Simulation summary

We ran GFN1-xTB (tight binding) on BC8 Si (remark: without LO-TO splitting) and found that its highest optical phonon frequency at Γ is 387 1/cm. In the lab, Si (diamond, Fd-3m) shows a highest zone-centre phonon of 15.56 THz (Raman spectroscopy).

We ran PET-OMat-S (machine-learned potential) on Sc<sub>5</sub>Ru<sub>4</sub>In in P4/mmm (remark: without LO-TO splitting) and found that its highest optical phonon frequency at Γ is 291 1/cm.

When Na2CuSbS3 in P21/c is calculated with r²SCAN (remark: without LO-TO splitting), the highest optical phonon frequency at Γ is 357 1/cm.

When Al<sub>4</sub>SnSiTe<sub>2</sub> in I-4 is calculated with PET-OMat-S (machine-learned potential) (remark: without LO-TO splitting), the highest optical phonon frequency at Γ is 416 1/cm.

When In<sub>4</sub>TeSe<sub>2</sub>S in Cm (ε<sub>biax</sub> = -4.5% in the (100) plane, all other strains zero) is calculated with r²SCAN+D3(BJ) (remark: without LO-TO splitting), the highest optical phonon frequency at Γ is 297 1/cm.

When TiTa<sub>2</sub>Ge<sub>6</sub> in C222 is calculated with PBEsol (remark: without LO-TO splitting), the highest optical phonon frequency at Γ is 291 1/cm.

We ran r²SCAN+D3(BJ) on GeIBr<sub>2</sub> in C2/m (remark: without LO-TO splitting) and found that its highest optical phonon frequency at Γ is 315 1/cm.

We ran vdW-DF3-opt2 on BCl<sub>3</sub> in P6<sub>3</sub>/m (at a pressure of 3 GPa) (remark: without LO-TO splitting) and found that its highest optical phonon frequency at Γ is 910 1/cm.